Compound  Symmetry  Case  Functional  Remark  CBM effective mass [m0]
KNa2TiCl6  P1  -  r2SCAN+U+rVV10  -  25.00
LiBaGdS3  C2/m, no. 12  -  DFT (r2SCAN)  -  0.47
Cs3Na2I3Cl2  I4/mmm  -  r2SCAN+rVV10  -  0.37
Cd3PCl3  Pm, no. 6  -  r2SCAN+D4  -  0.25
Zn3(BO3)(PO4)  Cm  -  DFT (r2SCAN)  -  0.45
BaMoO4  Pnma  -  DFT (r2SCAN)  -  6.50
defect chalcopyrite CdAl2Se4  I-4  +1.6% biaxial strain in the (001) plane, other dimensions held  DFT (PBEsol)  -  0.18
RbTeO4F  P-1  -  DFT (r2SCAN)  -  1.46
TiHf2O6  P-31m, no. 162  -  DFT (r2SCAN)  -  1.57
Sb2OSe2  Cmc21  -  DFT (r2SCAN)  -  0.29
Cu2C2N3H2Br2  C2/c, no. 15  -  DFT (r2SCAN)  -  15.00
C6H14O5  C2  at 1.5 GPa  r2SCAN+rVV10  -  3.15
C3H20N4Se10  Fmm2  -  HSE06+D3(BJ)  -  0.93
FeOF  P42/m, no. 84  -  r2SCAN+U  -  21.00
BaSn2O3  C2, no. 5  -  DFT (r2SCAN)  -  0.98
Cs2AgF3  Immm, no. 71  -  DFT (r2SCAN)  -  0.53
SrGa2Te4  I4/m, no. 87  -  r2SCAN+rVV10  -  0.28
CsRb2PuCl8  P2/m, no. 10  -  r2SCAN+rVV10  -  15.00
Li2SnBr6  P-31m, no. 162  -  HSE06+D3(BJ)  doubtful  0.49
hexaiodobenzene (C6I6)  -  -  r2SCAN+D3(BJ)-ATM  -  0.64
SrZnOS  P63mc, no. 186  -  DFT (r2SCAN)  -  0.28
InAsSSe3  P1  -  TM  -  0.64
RbMg4Bi3  P4/mmm, no. 123  -  hybrid DFT (HSE06)  doubtful  0.36
AlN  -  under +3% shear between [1-100] and [11-20]  MS2  -  0.30
BaV2O5  Pmmn, no. 59  -  r2SCAN+U  -  3.10
Li2SiSeO6  R3, no. 146  -  hybrid DFT (HSE06)  -  0.86
Na2Tl2OBr2  I4/mmm, no. 139  -  r2SCAN+rVV10  -  0.55
CO2 phase III  -  under 4 GPa pressure  r2SCAN+D3(BJ)  -  1.24
Sr2La2O2Te3  C2/m, no. 12  -  DFT (r2SCAN)  -  0.52
Zn3S2Te  I-4m2, no. 119  -  DFT (r2SCAN)  -  0.17
Ag2CdSiSSe3  Cm, no. 8  -  WC  -  0.09
RuAsS  P21, no. 4  -  TM  -  1.92